First-principles data

Crystal; Space group; Case; Theory; Result
trigonal Sn2Ge9Si; P3m1; point defect Sb(Ge) (site 7 of 9), 1 out of 36; SevenNet-0 (machine-learned potential); substitution energy 0.24 eV
orthorhombic SnRb2O2; P212121; -; DFT (r2SCAN); "C44 12.5 GPa; C55 9.6 GPa; C66 18.5 GPa"